Simulation summary

According to HSE06, Sr on Hf's site next to Y on Hf's site in HfO2 (Pca21) has a binding energy (positive if they attract) (Sr_Hf(0) + Y_Hf(-1) → Sr_Hf–Y_Hf(-1)) of 0.18 eV and a binding energy (positive if they attract) (Sr_Hf(-2) + Y_Hf(-1) → Sr_Hf–Y_Hf(-3)) of -0.31 eV.
At the HSE06 level, the scandium-scandium pair (Sc_Al–Sc_Al) in aluminum nitride shows a binding energy (positive if they attract) (Sc_Al(0) + Sc_Al(0) → Sc_Al–Sc_Al(0)) of -0.01 eV and a binding energy (positive if they attract) (Sc_Al(0) + Sc_Al(0) + e⁻ → Sc_Al–Sc_Al(-1)) of 0.36 eV.
According to HSE06, the arsenic-oxygen pair (As_C–O_C) in cubic diamond (carbon) has a binding energy (positive if they attract) (Fermi level at the valence band's top) of -0.45 eV.
According to HSE06, the sulfur-vacancy pair (S_O–V_Si) in α-quartz silica (P3_221) has a binding energy (positive if they attract) (Fermi level at mid-gap) of 6.76 eV and a binding energy (positive if they attract) (between neutral defects) of 6.76 eV.
According to HSE06, the aluminum-vacancy pair (Al_Zn–V_In) in monoclinic IGZO (P2/m) (an ordered alloy) (remark: Al_Zn–v_In can rearrange into a lower defect) has a binding energy (positive if they attract) (Al_Zn(+1) + v_In(-2) → Al_Zn–v_In(-1)) of 0.76 eV and a binding energy (positive if they attract) (Al_Zn(+1) + v_In(-3) → Al_Zn–v_In(-2)) of 0.94 eV.
According to HSE06, Sr on La's site next to interstitial H in hexagonal La2O3 (P-3m1) (remark: the host may rearrange around Sr_La–H_i(+1)) has a binding energy (positive if they attract) (Sr_La(0) + H_i(+1) → Sr_La–H_i(+1)) of 0.38 eV.
At the HSE06 level, F on N's site next to a vacancy of Ga in wurtzite GaN (P63mc) shows a binding energy (positive if they attract) (Fermi level at the valence band's top) of 1.14 eV, a binding energy (positive if they attract) (Fermi level at mid-gap) of 3.38 eV, a binding energy (positive if they attract) (Fermi level at the conduction band's bottom) of 3.20 eV and a binding energy (positive if they attract) (between neutral defects) of 5.66 eV.
According to r²SCAN, the lithium-lithium pair (Li_Ga–Li_Ga) in β-gallium oxide has a binding energy (positive if they attract) (Li_Ga(0) + Li_Ga(0) → Li_Ga–Li_Ga(0)) of 1.20 eV, a binding energy (positive if they attract) (Li_Ga(-1) + Li_Ga(0) → Li_Ga–Li_Ga(-1)) of 0.91 eV and a binding energy (positive if they attract) (Li_Ga(-2) + Li_Ga(-1) → Li_Ga–Li_Ga(-3)) of -0.26 eV.
At the HSE06 level, the fluorine-gallium pair (F_O–Ga_Hf) in HZO (Pc) (an ordered alloy) shows a binding energy (positive if they attract) (Fermi level at mid-gap) of 0.47 eV and a binding energy (positive if they attract) (between neutral defects) of 4.88 eV.
At the HSE06 level, the phosphorus-titanium pair (P_C–Ti_Si) in 4H-silicon carbide shows a binding energy (positive if they attract) (P_C(+1) + Ti_Si(0) → P_C–Ti_Si(+1)) of 0.48 eV and a binding energy (positive if they attract) (P_C(+1) + Ti_Si(-1) → P_C–Ti_Si(0)) of 1.15 eV.
At the HSE06 level, Ca on Zr's site next to La on Zr's site in monoclinic ZrO2 (P21/c) shows a binding energy (positive if they attract) (Ca_Zr(-2) + La_Zr(-1) → Ca_Zr–La_Zr(-3)) of -0.23 eV.
According to r²SCAN, Na on Mg's site next to Ti on Mg's site in MgO (Fm-3m) has a binding energy (positive if they attract) (Na_Mg(-1) + Ti_Mg(+2) → Na_Mg–Ti_Mg(+1)) of 0.98 eV, a binding energy (positive if they attract) (Na_Mg(-1) + Ti_Mg(+1) → Na_Mg–Ti_Mg(0)) of 0.54 eV and a binding energy (positive if they attract) (Na_Mg(-1) + Ti_Mg(0) → Na_Mg–Ti_Mg(-1)) of 0.10 eV.
At the HSE06 level, Hf on Si's site next to O on N's site in beta-Si3N4 (P63/m) (remark: some electrons of Hf_Si(-2) may be the host's own; the host may rearrange around O_N(-1)) shows a binding energy (positive if they attract) (Hf_Si(-2) + O_N(-1) → Hf_Si–O_N(-3)) of 1.94 eV.
According to HSE06, the aluminum-copper pair (Al_Si–Cu_i) in silicon has a binding energy (positive if they attract) (Al_Si(-1) + Cu_i(+1) → Al_Si–Cu_i(0)) of 0.61 eV.
At the HSE06 level, the nitrogen-vacancy pair (N_O–V_Al) in sapphire (alumina) (remark: N_O–v_Al(+2) can rearrange into a lower defect; N_O–v_Al can rearrange into a lower defect; v_Al can rearrange into a lower defect) shows a binding energy (positive if they attract) (N_O(+2) + v_Al(0) → N_O–v_Al(+2)) of 5.61 eV.
According to r²SCAN, the gallium-zinc pair (Ga_In–Zn_In) in bixbyite indium oxide (Ia-3) has a binding energy (positive if they attract) (Ga_In(0) + Zn_In(0) → Ga_In–Zn_In(0)) of 0.00 eV and a binding energy (positive if they attract) (Ga_In(0) + Zn_In(-1) → Ga_In–Zn_In(-1)) of -0.01 eV.
According to r²SCAN, the beryllium-beryllium pair (Be_B–Be_B) in hexagonal boron nitride has a binding energy (positive if they attract) (Be_B(0) + Be_B(0) → Be_B–Be_B(0)) of 0.35 eV, a binding energy (positive if they attract) (Be_B(-1) + Be_B(0) → Be_B–Be_B(-1)) of 0.19 eV and a binding energy (positive if they attract) (Be_B(-1) + Be_B(-1) → Be_B–Be_B(-2)) of -1.24 eV.
According to HSE06, P on Si's site next to a vacancy of Si in ZrSiO4 (I41/amd) (remark: the host may rearrange around P_Si–v_Si(+3); P_Si–v_Si(+3) has rearranged away from the named sites; P_Si–v_Si can rearrange into a lower defect; a lower state of P_Si–v_Si(+3) may be missing; v_Si(0) can rearrange into a lower defect; the host may rearrange around v_Si(0); v_Si can rearrange into a lower defect) has a binding energy (positive if they attract) (Fermi level at the valence band's top) of 1.77 eV.
According to PBE0, a germanium–oxygen divacancy (V_Ge–V_O) in α-quartz germanium dioxide (P3_121) (remark: v_Ge–v_O can rearrange into a lower defect; v_Ge can rearrange into a lower defect) has a binding energy (positive if they attract) (v_Ge(-2) + v_O(0) → v_Ge–v_O(-2)) of 3.12 eV.
At the HSE06 level, the lithium-vacancy pair (Li_Be–V_Be) in wurtzite beryllium oxide (remark: Li_Be–v_Be(+2) can rearrange into a lower defect; the host may rearrange around Li_Be–v_Be(+2); Li_Be–v_Be can rearrange into a lower defect) shows a binding energy (positive if they attract) (Fermi level at the valence band's top) of 0.24 eV.
According to r²SCAN, C on As's site next to Zn on Ga's site in CuAu-I ordered InGaAs2 (P-4m2) (an ordered alloy) has a binding energy (positive if they attract) (C_As(-1) + Zn_Ga(-1) → C_As–Zn_Ga(-2)) of -0.39 eV.
At the r²SCAN level, the vacancy-hydrogen pair (V_Ti–H_i) in rutile titanium dioxide (P4_2/mnm) (remark: sensitive to the host's soft mode; the host may rearrange around v_Ti–H_i(+1); the host may rearrange around v_Ti(0)) shows a binding energy (positive if they attract) (v_Ti(0) + H_i(+1) → v_Ti–H_i(+1)) of 0.45 eV.
According to r²SCAN, the vacancy-hydrogen pair (V_Zn–H_i) in zinc selenide (remark: the host may rearrange around v_Zn–H_i(+1)) has a binding energy (positive if they attract) (v_Zn(0) + H_i(+1) → v_Zn–H_i(+1)) of 0.84 eV.
At the r²SCAN level, S on P's site next to S on P's site in zinc-blende GaP (F-43m) shows a binding energy (positive if they attract) (S_P(+1) + S_P(+1) → S_P–S_P(+2)) of -0.33 eV.
At the HSE06 level, the arsenic-vacancy pair (As_Te–V_Cd) in cadmium telluride (remark: As_Te–v_Cd(+2) can rearrange into a lower defect; As_Te–v_Cd can rearrange into a lower defect; the host may rearrange around As_Te(+1)) shows a binding energy (positive if they attract) (As_Te(+1) + v_Cd(0) + h⁺ → As_Te–v_Cd(+2)) of 1.92 eV.
According to PBE0, the fluorine-silicon pair (F_O–Si_Hf) in tetragonal hafnium silicate (I4_1/amd) has a binding energy (positive if they attract) (F_O(+1) + Si_Hf(+1) → F_O–Si_Hf(+2)) of 0.78 eV, a binding energy (positive if they attract) (F_O(+1) + Si_Hf(0) → F_O–Si_Hf(+1)) of 0.99 eV, a binding energy (positive if they attract) (F_O(+1) + Si_Hf(-1) → F_O–Si_Hf(0)) of 1.57 eV and a binding energy (positive if they attract) (F_O(+1) + Si_Hf(-2) → F_O–Si_Hf(-1)) of 1.88 eV.
At the HSE06 level, the indium-magnesium pair (In_Zn–Mg_Zn) in zinc oxide shows a binding energy (positive if they attract) (In_Zn(+1) + Mg_Zn(0) → In_Zn–Mg_Zn(+1)) of 0.00 eV.
According to r²SCAN, the zirconium-vacancy pair (Zr_Sc–V_Sc) in bixbyite scandium oxide (remark: the host may rearrange around Zr_Sc–v_Sc(+2); the host may rearrange around v_Sc(+1)) has a binding energy (positive if they attract) (Zr_Sc(+1) + v_Sc(+1) → Zr_Sc–v_Sc(+2)) of 0.14 eV.
According to HSE06, the chlorine-hydrogen pair (Cl_O–H_i) in cuprite (cuprous oxide) has a binding energy (positive if they attract) (Fermi level at the valence band's top) of 0.14 eV, a binding energy (positive if they attract) (Fermi level at mid-gap) of 1.28 eV and a binding energy (positive if they attract) (between neutral defects) of 1.66 eV.